Compound; Space group; Functional; Shear modulus [GPa]; Young's modulus [GPa]; Poisson ratio; Density [g/cm³]; Hydrostatic bulk modulus [GPa]; Universal anisotropy index
C4H6Cl2N2OV; P-1; r2SCAN+rVV10; 7.7; 18.9; 0.22; 1.81; 10.1; 4.2
PdPt3S8; R-3m; r2SCAN+rVV10; 24.8; 63.2; 0.28; 6.64; 32.7; 6.7